Task: estimate the r²SCAN result for gold tantalum sulfide (AuTaS2) in P6_3/mmc.
Answer: shear modulus 53 GPa and E-modulus 138 GPa

Q: What does Pollmann-Büttner model on r2SCAN+rVV10, with the ions' screening give for potassium actinium sulfide (KAcS2) in R-3m?
A: The E_b (direct exciton, electronic + ionic screening) is 0.2092 eV and the direct exciton radius including ionic screening is 4.8 angstrom.

Task: estimate the r²SCAN result for Na3Sn2NbN4 in P63/mmc.
Answer: net magnetic moment μ 0.00 μB per atom

Task: estimate the GGA-PBEsol result for the W-Nb-Mo compound WNbMo2 in P2/m (cell parameters taken from TaNbMo2).
Answer: average nearest-neighbour interatomic distance 2.739 angstrom and ⟨d_NN⟩ (W site, 8-fold coordination) 2.763 angstrom

Q: What does GW (G0W0 from PBE) give for rutile (TiO2)?
A: The calculated band-gap energy is 3.23 eV.
In the lab, TiO2 (P42/mnm) shows a band gap of 3.01 eV (rutile).

Task: estimate the r²SCAN result for Tb2CF2 in P-3m1 (remark: 4f levels left out).
Answer: calculated band-gap energy 1.36 eV

Q: What does GGA-PBE give for double perovskite NaBa2IO6?
A: The formation enthalpy is -1.78 eV per atom.

Q: What does r2SCAN+U give for gamma-MnO2 in C2/m (element: Li)?
A: The V_avg for Li intercalation is 3.39 V and the gravimetric capacity when filled with Li is 100 mAh/g.